r²SCAN+U+rVV10 shifted to the HSE06 gap run on MnBrCl (space group C2/m) finished: E_onset (direct absorption, α = 1/μm) = 4.89 eV, calculated E_onset − Eg = 0.40 eV, E_onset (direct absorption, α = 10/μm) = 5.67 eV, α_direct at λ = 589 nm = 0.00 per μm, ideal solar conversion efficiency of a 0.5 micron thick PV cell without phonon-assisted absorption = 0.0 %
r²SCAN+rVV10 shifted to the HSE06 gap run on RaClF (space group P4/nmm) finished: E_onset (direct absorption, α = 1/μm) = 7.21 eV, calculated E_onset − Eg = 0.24 eV, E_onset (direct absorption, α = 10/μm) = 7.79 eV, α_direct at λ = 589 nm = 0.00 per μm, ideal solar conversion efficiency of a 0.5 micron thick PV cell without phonon-assisted absorption = 0.0 %
r²SCAN shifted to the HSE06 gap run on scheelite-type rubidium perrhenate finished: E_onset (direct absorption, α = 1/μm) = 5.96 eV, calculated E_onset − Eg = 0.14 eV, E_onset (direct absorption, α = 10/μm) = 6.02 eV, α_direct at λ = 589 nm = 0.00 per μm, ideal solar conversion efficiency of a 0.5 micron thick PV cell without phonon-assisted absorption = 0.0 %
r²SCAN shifted to the HSE06 gap run on RbLiNpO3 (space group Cmcm) finished: E_onset (direct absorption, α = 1/μm) = 2.98 eV, calculated E_onset − Eg = 0.06 eV, E_onset (direct absorption, α = 10/μm) = 3.05 eV, α_direct at λ = 589 nm = 0.00 per μm, ideal solar conversion efficiency of a 0.5 micron thick PV cell without phonon-assisted absorption = 4.9 %
r²SCAN shifted to the HSE06 gap run on Rb₃Tb₂DyO₆ (space group C2/m) (remark: 4f levels left out) finished: E_onset (direct absorption, α = 1/μm) = 5.20 eV, calculated E_onset − Eg = 0.15 eV, E_onset (direct absorption, α = 10/μm) = 5.51 eV, α_direct at λ = 589 nm = 0.00 per μm, ideal solar conversion efficiency of a 0.5 micron thick PV cell without phonon-assisted absorption = 0.0 %
r²SCAN shifted to the HSE06 gap run on Sr2GdTaO6 (space group C2/m) finished: E_onset (direct absorption, α = 1/μm) = 5.42 eV, calculated E_onset − Eg = 0.31 eV, E_onset (direct absorption, α = 10/μm) = 5.88 eV, α_direct at λ = 589 nm = 0.00 per μm, ideal solar conversion efficiency of a 0.5 micron thick PV cell without phonon-assisted absorption = 0.0 %
r²SCAN shifted to the HSE06 gap run on LaRhF6 (space group R-3) finished: E_onset (direct absorption, α = 1/μm) = 4.60 eV, calculated E_onset − Eg = 0.11 eV, E_onset (direct absorption, α = 10/μm) = 6.52 eV, α_direct at λ = 589 nm = 0.00 per μm, ideal solar conversion efficiency of a 0.5 micron thick PV cell without phonon-assisted absorption = 0.0 %
r²SCAN shifted to the HSE06 gap run on ZrOF2 (space group Pnna) finished: E_onset (direct absorption, α = 1/μm) = 6.32 eV, calculated E_onset − Eg = 0.00 eV, E_onset (direct absorption, α = 10/μm) = 6.37 eV, α_direct at λ = 589 nm = 0.00 per μm, ideal solar conversion efficiency of a 0.5 micron thick PV cell without phonon-assisted absorption = 0.0 %
r²SCAN shifted to the HSE06 gap run on Ba₆Gd₂W₃O₁₈ (space group R-3m) finished: E_onset (direct absorption, α = 1/μm) = 4.17 eV, calculated E_onset − Eg = 0.08 eV, E_onset (direct absorption, α = 10/μm) = 4.93 eV, α_direct at λ = 589 nm = 0.00 per μm, ideal solar conversion efficiency of a 0.5 micron thick PV cell without phonon-assisted absorption = 0.0 %
r²SCAN+rVV10 shifted to the HSE06 gap run on C16H10CdCl2N10S2 (space group P-1) finished: E_onset (direct absorption, α = 1/μm) = 4.39 eV, calculated E_onset − Eg = 0.66 eV, E_onset (direct absorption, α = 10/μm) = 4.52 eV, α_direct at λ = 589 nm = 0.00 per μm, ideal solar conversion efficiency of a 0.5 micron thick PV cell without phonon-assisted absorption = 0.1 %
r²SCAN shifted to the HSE06 gap run on LiSr₃SbO₆ (space group R-3c) finished: E_onset (direct absorption, α = 1/μm) = 5.57 eV, calculated E_onset − Eg = 0.51 eV, E_onset (direct absorption, α = 10/μm) = 6.22 eV, α_direct at λ = 589 nm = 0.00 per μm, ideal solar conversion efficiency of a 0.5 micron thick PV cell without phonon-assisted absorption = 0.0 %
r²SCAN+rVV10 shifted to the HSE06 gap run on In(HF₂)F₂ (space group C2/c) finished: E_onset (direct absorption, α = 1/μm) = 6.77 eV, calculated E_onset − Eg = 0.12 eV, E_onset (direct absorption, α = 10/μm) = 7.64 eV, α_direct at λ = 589 nm = 0.00 per μm, ideal solar conversion efficiency of a 0.5 micron thick PV cell without phonon-assisted absorption = 0.0 %